Calculated properties

Within SevenNet-0 (machine-learned potential), orthorhombic Cu1 Pd1 V3 [Fmm2, #42] is found to have a unit cell volume (20 atoms) of 268.2 Å³.

Within r2SCAN+SOC, HfTi4W [Cmmm] is found to have a cell volume V (Z = 2) of 214.9 Å³.

tetragonal Co2 Cr1 Te4 [P-42m, #111] was studied in vdW-DF-cx (remark: not the ground state; doubtful: the cell isn't fully relaxed), where its unit cell volume (7 atoms) equals 163.8 Å³.

tetragonal Mo1 Na1 O8 Pu1 Se1 [I-4, #82] was studied in r2SCAN+U, where its volume of the conventional unit cell equals 316.1 Å³ and its number of atoms in the cell equals 24.